r2SCAN predicts that In2O5Sn in Pnnm has a density of 5.43 g/cm3, a signed distance to the hull of all other phases (positive above) of 162 meV/atom and a cohesion energy of 4.48 eV/atom.
r2SCAN predicts that CaCo2Ga9 in P6/mmm has an average net Bader charge per Ca atom of 1.43 e, an average net Bader charge per Co atom of -0.66 e and an average net Bader charge per Ga atom of -0.01 e.
r2SCAN with HSE06 band edges predicts that N incorporated on the O sublattice in Er3K4O8Sc in R-3m (site 18h at 0.16 0.84 0.56, in the growth that favours it most) (remark: further charges may be stable) has a defect formation enthalpy with the Fermi energy at midgap of 1.84 eV.
r2SCAN gives O4RuSr in I41/a a vib. free energy (50 K) of 60 meV/atom, a vib. free energy (100 K) of 57 meV/atom, a vib. free energy (200 K) of 43 meV/atom, a vib. free energy (298 K) of 21 meV/atom, a vib. free energy (600 K) of -84 meV/atom and a vib. free energy (1000 K) of -279 meV/atom.
r2SCAN predicts that an Ag2In2Sr(111) slab in Pnma has a surface energy per unit area of 0.77 J/m2.
r2SCAN predicts that potassium barium phosphate (KBaPO4) in Pnma has a vib. free energy (50 K) of 71 meV/atom, a vib. free energy (100 K) of 69 meV/atom, a vib. free energy (200 K) of 55 meV/atom, a vib. free energy (298 K) of 34 meV/atom, a vib. free energy (600 K) of -65 meV/atom and a vib. free energy (1000 K) of -250 meV/atom.
r2SCAN+U predicts that Cr2O12P3Te in Cc has a conduction-band effective mass of 7.20 m0.
r2SCAN gives AlCu3Ga3 in P-3m1 a V/N of 15.1 Å³/atom.
HSE06 predicts that Ge2Rb2Se5 in P21/c (on the lattice of K2Ge2Se5) has a calculated band gap of 2.95 eV.
r2SCAN+rVV10 shifted to the HSE06 gap gives C16H12N2S4 in P-1 a RI (long-wavelength limit) of 1.96, an ε_inf of 3.83, a refractive index at a wavelength of 589 nm of 2.05, a zero-frequency electronic birefringence Δn(0) of 0.642, an optical anisotropy Δn (589 nm) of 0.776 and an Abbe number of 13.
r2SCAN gives Al4Ni3Ru in P4/mmm a lattice constant a of 5.725 angstrom, a c-axis lattice parameter of 2.965 angstrom, a density of 6.580 g/cm3 and a mean nearest-neighbour distance of 2.499 angstrom.
r2SCAN predicts that IrNi2Si in P4/mmm has a Ni 3d partial density of states at the Fermi level per eV per Ni atom of 0.47, an Ir 5d partial density of states at the Fermi level per eV per Ir atom of 0.49 and a Si 3p partial density of states at the Fermi level per eV per Si atom of 0.070.
r2SCAN predicts that AsP3Sn2Zn2 in C2 (remark: signs depend on the cell's orientation) has an ionic contribution to the electro-optic coefficient r12 of 0.59 pm/V, an ionic contribution to the electro-optic coefficient r61 of 0.64 pm/V, an ionic contribution to the electro-optic coefficient r32 of -0.46 pm/V, an ionic contribution to the electro-optic coefficient r43 of -0.43 pm/V, an ionic contribution to the electro-optic coefficient r41 of -0.32 pm/V and an ionic contribution to the electro-optic coefficient r52 of -0.39 pm/V.
r2SCAN with spin–orbit coupling gives FeRuTe4 in P2/m (remark: The undoped crystal's own electrons and holes change the coefficient by 10 μV/K or more up to 10¹⁹ per cm³ at 600 K and up to 10²⁰ at 900 K, and the second set's often at heavier doping and lower temperature too. Those values hang on the gap, and on giving electrons and holes the same relaxation time. r2SCAN usually makes a gap too narrow) a zero-doping Seebeck coefficient at 300 K in the third most conductive principal direction of 321 μV K⁻¹, a zero-doping Seebeck coefficient at 600 K in the third most conductive principal direction of 120 μV K⁻¹ and a zero-doping Seebeck coefficient at 900 K in the third most conductive principal direction of 44 μV K⁻¹.
r2SCAN gives B2Mg2Ni5Zn in P4/mbm a V/N of 10.8 Å³/atom.
spin-polarised G0W0@HSE06 (with PBEsol+U's spin-orbit coupling added) gives Fe2O6ScV in R3 (start: HSE06) a G0W0(HSE06) quasiparticle gap including SOC of 2.22 eV, a conduction band edge spin splitting (HSE06+G0W0 with SOC) of 1.89 eV and a HSE06+G0W0+SOC energy of the lowest empty d level relative to the conduction band minimum of 0.00 eV.
r2SCAN+rVV10 predicts that RbPbAs in P3m1 has a ΔE_hull of 10 meV/atom, a cohesion energy of 2.77 eV/atom, a density of 5.86 g/cm3 and a DFT+SOC formation energy of -0.428 eV/atom.
r2SCAN predicts that Ce incorporated on the La site in lanthanum-silicon-oxygen glass (18.2 at.% La, 18.2 at.% Si and 63.6 at.% O) (mean over sites, Fermi level at the valence band's top, against fcc Ce and double hcp La) (remark: the same calculation in HSE06 failed its lab check; a learned potential made the glass) has an E_form for charge state +1 of -1.64 eV, an E_form for charge state 0 of 0.20 eV and an E_form for charge state -1 of 4.49 eV.
r2SCAN predicts that IrNiTaZn in F-43m has an average net Bader charge per Ta atom of 1.48 e, an average net Bader charge per Ni atom of -0.25 e, an average net Bader charge per Ir atom of -1.57 e and an average net Bader charge per Zn atom of 0.34 e.
r2SCAN+rVV10 predicts that BaBiPtSb in Cmcm has an electronic DOS at the Fermi energy of 0.30 per eV per atom.
r2SCAN+rVV10 predicts that Br2I3Li2Na3 in I4/mmm has a conduction-band effective mass of 0.33 m0.
r2SCAN with spin–orbit coupling gives electrons as charge carriers in lithium tetrachlorogallate (LiGaCl4) in P21/c an absolute Seebeck coefficient S(T = 300 K) at doping level N = 1e+18 cm⁻³ of -450 μV K⁻¹, an absolute Seebeck coefficient S(T = 300 K) at doping level N = 1e+19 cm⁻³ of -256 μV K⁻¹, an absolute Seebeck coefficient S(T = 300 K) at doping level N = 1e+20 cm⁻³ of -96 μV K⁻¹ and an absolute Seebeck coefficient S(T = 300 K) at doping level N = 1e+21 cm⁻³ of -24 μV K⁻¹.
r2SCAN with HSE06 band edges gives Cu in an interstitial position in beta-magnesium sulfate (remark: further charges may be stable) a number of unpaired electrons in the +2 charge state of 1, a number of unpaired electrons in the +1 charge state of 0.00 and a number of unpaired electrons in the -1 charge state of 0.00.
r2SCAN predicts that SrPdSn2 in R-3m has an imaginary part of the dielectric constant due to interband transitions at 3 eV of 10 and an imaginary part of the dielectric constant due to interband transitions at 5 eV of 5.6.
r2SCAN gives Zr3Ru2Ir in P4/mmm a 4d orbital population per Zr atom (occupied states) of 2.9, a centre of gravity of the occupied Zr 4d states with respect to the Fermi energy of -3.30 eV, a 4d orbital population per Ru atom (occupied states) of 7.4, a centre of gravity of the occupied Ru 4d states with respect to the Fermi energy of -3.00 eV, a 5d orbital population per Ir atom (occupied states) of 8.0 and a centre of gravity of the occupied Ir 5d states with respect to the Fermi energy of -3.63 eV.
r2SCAN predicts that Ag2F3K in Cmc21 has a Bader volume averaged over K sites of 17.7 Å³, a Bader volume averaged over Ag sites of 18.7 Å³ and a Bader volume averaged over F sites of 13.2 Å³.
r2SCAN predicts that silver niobate (AgNbO3) in Cmcm has a first-neighbor distance r(Nb–O) of 1.99 angstrom and a first-neighbor distance r(Ag–O) of 2.41 angstrom.
SCAN gives Pt3Te2 in R32 a ΔH_f of -0.37 eV/atom.
r2SCAN predicts that IrPtSb4 in P21/c has a L* (CIELAB colour) of 78, a colour parameter a* of -2, a colour coordinate b* of -2 and a CIELAB chroma C* of 3.
r2SCAN predicts that Cu4MgSi3Sr2 in P-4m2 has an electric field gradient V_zz at Sr of 2.88 ×10²¹ V/m², a Sr quadrupolar asymmetry parameter η_Q of 0.28, a modulus of the strontium nuclear quadrupole coupling e²Qq/h of 21.3 MHz, a highest nuclear quadrupole resonance frequency of strontium of 3.52 MHz, an electric field gradient V_zz at Mg of 1.37 ×10²¹ V/m² and a Mg quadrupolar asymmetry parameter η_Q of 0.00.
r2SCAN+rVV10 gives CsRh48Te8 in P4mm a V/N of 17.3 Å³/atom.
HSE06 predicts that a vacant O site in B21CsNa8O36 in I-4 (site 8g at 0.1 0.79 0.96) (remark: further charges may be stable) has a (2+/0) level relative to the valence band maximum of 3.84 eV and a (2+/0) level's depth below the conduction band minimum of 2.71 eV.